First-principles data

In<sub>3</sub>GaO<sub>6</sub> (indium gallium oxide) (space group Cmc2<sub>1</sub>, No. 36) by r²SCAN shifted to the HSE06 gap => calculated onset–gap separation (E<sub>onset</sub> − E<sub>gap</sub>) 0.84 eV, E<sub>onset</sub> (direct absorption, α = 10/μm) 3.89 eV, direct-transition absorption coefficient α(589 nm) 0.00 per μm, ideal solar cell efficiency for a 0.5 μm thick absorber with direct absorption only 5.3 %
Cs<sub>4</sub>CeSm<sub>3</sub>S<sub>8</sub> (cesium cerium samarium sulfide) (space group R-3m, No. 166) by r²SCAN+rVV10 shifted to the HSE06 gap (remark: 4f levels left out) => calculated onset–gap separation (E<sub>onset</sub> − E<sub>gap</sub>) 2.28 eV, E<sub>onset</sub> (direct absorption, α = 10/μm) 5.16 eV, direct-transition absorption coefficient α(589 nm) 0.00 per μm, ideal solar cell efficiency for a 0.5 μm thick absorber with direct absorption only 3.0 %
BiSeI (bismuth selenoiodide) (space group P2<sub>1</sub>/m, No. 11) by r²SCAN shifted to the HSE06 gap + SOC => calculated onset–gap separation (E<sub>onset</sub> − E<sub>gap</sub>) 0.18 eV, E<sub>onset</sub> (direct absorption, α = 10/μm) 1.65 eV, direct-transition absorption coefficient α(589 nm) 20 per μm, ideal solar cell efficiency for a 0.5 μm thick absorber with direct absorption only 27.1 %
CuMg<sub>30</sub>MnO<sub>32</sub> (copper magnesium manganese oxide) (space group P4/mmm, No. 123) by r²SCAN+U shifted to the HSE06 gap => calculated onset–gap separation (E<sub>onset</sub> − E<sub>gap</sub>) 0.21 eV, E<sub>onset</sub> (direct absorption, α = 10/μm) 2.30 eV, direct-transition absorption coefficient α(589 nm) 0.084 per μm, ideal solar cell efficiency for a 0.5 μm thick absorber with direct absorption only 14.3 %
Mg2MnNpO8 (space group Cmmm) by r²SCAN shifted to the HSE06 gap => calculated onset–gap separation (E<sub>onset</sub> − E<sub>gap</sub>) 0.01 eV, E<sub>onset</sub> (direct absorption, α = 10/μm) 0.67 eV, direct-transition absorption coefficient α(589 nm) 8.2 per μm, ideal solar cell efficiency for a 0.5 μm thick absorber with direct absorption only 16.3 %
BaSrAsBr (space group R3m, No. 160) by r²SCAN+rVV10 shifted to the HSE06 gap => calculated onset–gap separation (E<sub>onset</sub> − E<sub>gap</sub>) 0.09 eV, E<sub>onset</sub> (direct absorption, α = 10/μm) 2.41 eV, direct-transition absorption coefficient α(589 nm) 3.3 per μm, ideal solar cell efficiency for a 0.5 μm thick absorber with direct absorption only 21.1 %
TiVSe<sub>2</sub>I<sub>2</sub> (space group Imm2, No. 44) by r²SCAN+rVV10 shifted to the HSE06 gap => calculated onset–gap separation (E<sub>onset</sub> − E<sub>gap</sub>) 0.13 eV, E<sub>onset</sub> (direct absorption, α = 10/μm) 2.26 eV, direct-transition absorption coefficient α(589 nm) 2.5 per μm, ideal solar cell efficiency for a 0.5 μm thick absorber with direct absorption only 22.9 %
LiCuNp<sub>2</sub>O<sub>2</sub>Te<sub>2</sub> (space group P-4m2, No. 115) by r²SCAN shifted to the HSE06 gap => calculated onset–gap separation (E<sub>onset</sub> − E<sub>gap</sub>) 0.08 eV, E<sub>onset</sub> (direct absorption, α = 10/μm) 2.70 eV, direct-transition absorption coefficient α(589 nm) 0.00 per μm, ideal solar cell efficiency for a 0.5 μm thick absorber with direct absorption only 12.8 %
Mg<sub>3</sub>As<sub>2</sub> (magnesium arsenide) (space group P4<sub>2</sub>/nmc, No. 137) by r²SCAN shifted to the HSE06 gap => calculated onset–gap separation (E<sub>onset</sub> − E<sub>gap</sub>) 0.34 eV, E<sub>onset</sub> (direct absorption, α = 10/μm) 3.21 eV, direct-transition absorption coefficient α(589 nm) 0.30 per μm, ideal solar cell efficiency for a 0.5 μm thick absorber with direct absorption only 15.8 %
Gd<sub>2</sub>CoZnAs<sub>2</sub>O<sub>2</sub> (space group P-4m2, No. 115) by r²SCAN shifted to the HSE06 gap => calculated onset–gap separation (E<sub>onset</sub> − E<sub>gap</sub>) 0.72 eV, E<sub>onset</sub> (direct absorption, α = 10/μm) 2.28 eV, direct-transition absorption coefficient α(589 nm) 6.2 per μm, ideal solar cell efficiency for a 0.5 μm thick absorber with direct absorption only 13.6 %
Sr<sub>2</sub>AlMoO<sub>6</sub> (strontium aluminum molybdenum oxide) (space group I4/mmm, No. 139) by r²SCAN+U shifted to the HSE06 gap => calculated onset–gap separation (E<sub>onset</sub> − E<sub>gap</sub>) 1.83 eV, E<sub>onset</sub> (direct absorption, α = 10/μm) 3.20 eV, direct-transition absorption coefficient α(589 nm) 0.26 per μm, ideal solar cell efficiency for a 0.5 μm thick absorber with direct absorption only 4.4 %
Rb2PoI6 (space group I4/m) by r²SCAN shifted to the HSE06 gap + SOC => calculated onset–gap separation (E<sub>onset</sub> − E<sub>gap</sub>) 0.14 eV, E<sub>onset</sub> (direct absorption, α = 10/μm) 1.91 eV, direct-transition absorption coefficient α(589 nm) 36 per μm, ideal solar cell efficiency for a 0.5 μm thick absorber with direct absorption only 25.5 %
K2PbNpSe4 (space group P2/m, No. 10) by r²SCAN+rVV10 shifted to the HSE06 gap => calculated onset–gap separation (E<sub>onset</sub> − E<sub>gap</sub>) 0.19 eV, E<sub>onset</sub> (direct absorption, α = 10/μm) 2.24 eV, direct-transition absorption coefficient α(589 nm) 1.5 per μm, ideal solar cell efficiency for a 0.5 μm thick absorber with direct absorption only 25.2 %
BaAgSeI (space group R-3m, No. 166) by r²SCAN+rVV10 shifted to the HSE06 gap => calculated onset–gap separation (E<sub>onset</sub> − E<sub>gap</sub>) 0.05 eV, E<sub>onset</sub> (direct absorption, α = 10/μm) 3.34 eV, direct-transition absorption coefficient α(589 nm) 0.00 per μm, ideal solar cell efficiency for a 0.5 μm thick absorber with direct absorption only 13.0 %
KLaTeSe (space group R3m, No. 160) by r²SCAN+rVV10 shifted to the HSE06 gap => calculated onset–gap separation (E<sub>onset</sub> − E<sub>gap</sub>) 0.55 eV, E<sub>onset</sub> (direct absorption, α = 10/μm) 3.08 eV, direct-transition absorption coefficient α(589 nm) 0.00 per μm, ideal solar cell efficiency for a 0.5 μm thick absorber with direct absorption only 4.3 %
CsMgTiBr<sub>6</sub> (cesium magnesium titanium bromide) (space group C2, No. 5) by r²SCAN+U+rVV10 shifted to the HSE06 gap => calculated onset–gap separation (E<sub>onset</sub> − E<sub>gap</sub>) 1.13 eV, E<sub>onset</sub> (direct absorption, α = 10/μm) 4.01 eV, direct-transition absorption coefficient α(589 nm) 0.00 per μm, ideal solar cell efficiency for a 0.5 μm thick absorber with direct absorption only 1.9 %
HgAl2Te3S (space group P1) by r²SCAN+rVV10 shifted to the HSE06 gap => calculated onset–gap separation (E<sub>onset</sub> − E<sub>gap</sub>) 0.10 eV, E<sub>onset</sub> (direct absorption, α = 10/μm) 2.73 eV, direct-transition absorption coefficient α(589 nm) 0.86 per μm, ideal solar cell efficiency for a 0.5 μm thick absorber with direct absorption only 19.1 %
MnGaTeO6 (space group C2/c) by r²SCAN+U shifted to the HSE06 gap => calculated onset–gap separation (E<sub>onset</sub> − E<sub>gap</sub>) 0.30 eV, E<sub>onset</sub> (direct absorption, α = 10/μm) 2.81 eV, direct-transition absorption coefficient α(589 nm) 0.00 per μm, ideal solar cell efficiency for a 0.5 μm thick absorber with direct absorption only 11.0 %
Ba3Zr2S7 (space group P42/mnm) by r²SCAN+rVV10 shifted to the HSE06 gap => calculated onset–gap separation (E<sub>onset</sub> − E<sub>gap</sub>) 0.22 eV, E<sub>onset</sub> (direct absorption, α = 10/μm) 2.62 eV, direct-transition absorption coefficient α(589 nm) 1.7 per μm, ideal solar cell efficiency for a 0.5 μm thick absorber with direct absorption only 22.1 %
Ba4Bi2O9 (space group P-1) by r²SCAN shifted to the HSE06 gap => calculated onset–gap separation (E<sub>onset</sub> − E<sub>gap</sub>) 0.42 eV, E<sub>onset</sub> (direct absorption, α = 10/μm) 3.00 eV, direct-transition absorption coefficient α(589 nm) 0.00 per μm, ideal solar cell efficiency for a 0.5 μm thick absorber with direct absorption only 8.8 %
K2PtC2 (space group P-3m1) by r²SCAN shifted to the HSE06 gap => calculated onset–gap separation (E<sub>onset</sub> − E<sub>gap</sub>) 0.04 eV, E<sub>onset</sub> (direct absorption, α = 10/μm) 1.73 eV, ideal solar cell efficiency for a 0.5 μm thick absorber with direct absorption only 28.8 %
TiV<sub>2</sub>MoO<sub>6</sub> (titanium vanadium molybdenum oxide) (space group R3, No. 146) by r²SCAN+U shifted to the HSE06 gap => calculated onset–gap separation (E<sub>onset</sub> − E<sub>gap</sub>) 0.26 eV, E<sub>onset</sub> (direct absorption, α = 10/μm) 1.86 eV, direct-transition absorption coefficient α(589 nm) 23 per μm, ideal solar cell efficiency for a 0.5 μm thick absorber with direct absorption only 21.4 %
Ca<sub>2</sub>AgIrO<sub>6</sub> (calcium silver iridium oxide) (space group P1, No. 1) by r²SCAN shifted to the HSE06 gap => calculated onset–gap separation (E<sub>onset</sub> − E<sub>gap</sub>) 0.10 eV, E<sub>onset</sub> (direct absorption, α = 10/μm) 1.69 eV, direct-transition absorption coefficient α(589 nm) 54 per μm, ideal solar cell efficiency for a 0.5 μm thick absorber with direct absorption only 29.4 %
Rb3AuSn4 (space group Pmmn) by r²SCAN shifted to the HSE06 gap => calculated onset–gap separation (E<sub>onset</sub> − E<sub>gap</sub>) 0.27 eV, E<sub>onset</sub> (direct absorption, α = 10/μm) 1.35 eV, direct-transition absorption coefficient α(589 nm) 27 per μm, ideal solar cell efficiency for a 0.5 μm thick absorber with direct absorption only 23.6 %
La5InSe8 (space group I-4) by r²SCAN+rVV10 shifted to the HSE06 gap => calculated onset–gap separation (E<sub>onset</sub> − E<sub>gap</sub>) 0.59 eV, E<sub>onset</sub> (direct absorption, α = 10/μm) 2.01 eV, direct-transition absorption coefficient α(589 nm) 8.9 per μm, ideal solar cell efficiency for a 0.5 μm thick absorber with direct absorption only 17.5 %
Cs<sub>2</sub>AgBr<sub>7</sub> (cesium silver bromide) (space group I4/mmm, No. 139) by r²SCAN+rVV10 shifted to the HSE06 gap => calculated onset–gap separation (E<sub>onset</sub> − E<sub>gap</sub>) 0.03 eV, E<sub>onset</sub> (direct absorption, α = 10/μm) 0.76 eV, direct-transition absorption coefficient α(589 nm) 51 per μm, ideal solar cell efficiency for a 0.5 μm thick absorber with direct absorption only 13.4 %
FrCmSe<sub>4</sub> (space group P4/nbm, No. 125) by r²SCAN+rVV10 shifted to the HSE06 gap => calculated onset–gap separation (E<sub>onset</sub> − E<sub>gap</sub>) 0.83 eV, E<sub>onset</sub> (direct absorption, α = 10/μm) 2.62 eV, direct-transition absorption coefficient α(589 nm) 0.052 per μm, ideal solar cell efficiency for a 0.5 μm thick absorber with direct absorption only 10.5 %
Ti<sub>4</sub>BCl<sub>6</sub> (space group P-42<sub>1</sub>m, No. 113) by r²SCAN+U shifted to the HSE06 gap => calculated onset–gap separation (E<sub>onset</sub> − E<sub>gap</sub>) 0.04 eV, E<sub>onset</sub> (direct absorption, α = 10/μm) 1.24 eV, direct-transition absorption coefficient α(589 nm) 44 per μm, ideal solar cell efficiency for a 0.5 μm thick absorber with direct absorption only 19.5 %
RbAgFeBr<sub>5</sub> (rubidium silver iron bromide) (space group C2/c, No. 15) by r²SCAN+U+rVV10 shifted to the HSE06 gap => calculated onset–gap separation (E<sub>onset</sub> − E<sub>gap</sub>) 0.00 eV, E<sub>onset</sub> (direct absorption, α = 10/μm) 1.86 eV, direct-transition absorption coefficient α(589 nm) 7.3 per μm, ideal solar cell efficiency for a 0.5 μm thick absorber with direct absorption only 27.0 %
EuZnAsH (space group P3m1, No. 156) by r²SCAN shifted to the HSE06 gap => calculated onset–gap separation (E<sub>onset</sub> − E<sub>gap</sub>) 0.57 eV, E<sub>onset</sub> (direct absorption, α = 10/μm) 1.80 eV, direct-transition absorption coefficient α(589 nm) 32 per μm, ideal solar cell efficiency for a 0.5 μm thick absorber with direct absorption only 18.3 %
C<sub>42</sub>H<sub>18</sub>F<sub>8</sub>O<sub>4</sub> (space group P-1, No. 2) by r²SCAN+rVV10 shifted to the HSE06 gap => calculated onset–gap separation (E<sub>onset</sub> − E<sub>gap</sub>) 0.02 eV, E<sub>onset</sub> (direct absorption, α = 10/μm) 1.69 eV, direct-transition absorption coefficient α(589 nm) 0.00 per μm, ideal solar cell efficiency for a 0.5 μm thick absorber with direct absorption only 20.0 %
Cs2LiRuCl6 (space group P-3m1) by r²SCAN+rVV10 shifted to the HSE06 gap => calculated onset–gap separation (E<sub>onset</sub> − E<sub>gap</sub>) 0.12 eV, E<sub>onset</sub> (direct absorption, α = 10/μm) 4.23 eV, direct-transition absorption coefficient α(589 nm) 0.00 per μm, ideal solar cell efficiency for a 0.5 μm thick absorber with direct absorption only 8.6 %